Calculated properties

Zn2Gd (space group Fd-3m) / PET-OMat-S (machine-learned potential) / volume of the unit cell: 471.0 Å³ / number of formula units Z: 8
GaAlSe2 (space group I4/mcm) / MACE-MPA-0 (machine-learned potential) / volume of the unit cell: 385.6 Å³ / number of formula units Z: 4
MnNi4 (space group Immm) / MEAM (force field) / volume of the unit cell (10 atoms): 112.3 Å³
MnPt2Se6 (space group C2/m) / DFT-r2SCAN / volume of the unit cell (Z = 2): 425.2 Å³
Au2AgSn (space group Fm-3m) / DFT-PBEsol / volume of the unit cell (Z = 4): 298.5 Å³ / volume per atom: 18.65 Å³
Sn2Si2CGe3 (space group Cmm2) / PET-OMAD-S (machine-learned potential) / volume of the unit cell: 338.2 Å³ / number of atoms in the cell: 16
Zr2TaS5Te (space group Cm) / rVV10 / volume of the unit cell (Z = 2): 426.6 Å³
TaRu2In (space group Fm-3m) / revTPSS / volume of the unit cell (16 atoms): 251.2 Å³
ZrTaSi4 (space group F222) / DFT-PBE / volume of the unit cell (24 atoms): 374.3 Å³
In2As3P3 (space group R3m) / r²SCAN+rVV10 / volume of the unit cell (hexagonal axes): 517.0 Å³ / number of atoms in the cell: 24
La3Sn (space group I4/mmm) / PET-OMAD-S (machine-learned potential) / volume of the unit cell (8 atoms): 240.7 Å³
Zn2STe (space group R3m) / Stillinger-Weber (force field) / volume of the unit cell (hexagonal axes, 24 atoms): 578.9 Å³ / volume per atom: 24.12 Å³
Ba2CaB2O6 (space group C2/m) / SevenNet-l3i5 (machine-learned potential) / volume of the unit cell (Z = 2): 316.5 Å³ / volume per atom: 14.39 Å³
LaHgHfBi3 (space group P21/m) / DFT-r2SCAN / volume of the unit cell: 353.7 Å³ / number of formula units Z: 2
Y3AsP2 (space group I4/mmm) / DFT-r2SCAN / volume of the unit cell: 282.4 Å³ / number of atoms in the cell: 12
Li2PbTeO6 (space group Pnn2) / r²SCAN+rVV10 / volume of the unit cell: 227.8 Å³ / number of formula units Z: 2
CaSn2ZnS4 (space group P4mm) / rev-vdW-DF2 / volume of the unit cell: 184.0 Å³ / number of formula units Z: 1 / volume per atom: 23.00 Å³
Sc3SbO (space group Pm-3m) / r²SCAN+rVV10 / volume of the unit cell (Z = 1): 85.95 Å³ / volume per atom: 17.19 Å³
ScPSe3 (space group P21/m) / DFT-PBEsol / volume of the unit cell (Z = 2): 223.2 Å³ / volume per atom: 22.32 Å³
Hf2CoP (space group P21/m) / DFT-r2SCAN / volume of the unit cell (Z = 2): 128.3 Å³ / volume per atom: 16.04 Å³
MgCl2 (space group Pmma) / DFT (LDA) / volume of the unit cell (Z = 2): 128.3 Å³ / volume per atom: 21.38 Å³
CsAg2TaTe4 (space group Ama2) / DFT-r2SCAN / volume of the unit cell: 1195 Å³ / number of atoms in the cell: 32
Hf3CoRu2B3 (space group Amm2) / DFT (LDA) / volume of the unit cell: 216.9 Å³ / number of atoms in the cell: 18 / volume per atom: 12.05 Å³
CaLaReC2 (space group Pnma) / DFT-r2SCAN / volume of the unit cell: 375.8 Å³ / number of formula units Z: 4
Ca2NbN3 (space group C2/c) / TPSS / volume of the unit cell: 373.0 Å³ / number of formula units Z: 4
PtPdSi2 (space group P21) / DFT-r2SCAN / volume of the unit cell: 119.6 Å³ / number of atoms in the cell: 8
NaAg2O4 (space group I41/a) / DFT-r2SCAN / volume of the unit cell (Z = 4): 374.1 Å³
PtPd2Cu (space group P4/mmm) / EAM (force field) / volume of the unit cell (4 atoms): 55.49 Å³ / volume per atom: 13.87 Å³
RaAl2O4 (space group I-4) / DFT-HSE06 / volume of the unit cell: 232.8 Å³ / number of atoms in the cell: 14 / volume per atom: 16.63 Å³
FeNiAl2 (space group Fm-3m) / EAM (force field) / volume of the unit cell: 213.4 Å³ / number of formula units Z: 4
LiSnN (space group P63mc) / rev-vdW-DF2 / volume of the unit cell: 91.26 Å³ / number of formula units Z: 2
Ba3In2(PO4)4 (space group P21/c) / DFT-HSE06 / volume of the unit cell (50 atoms): 724.5 Å³ / volume per atom: 14.49 Å³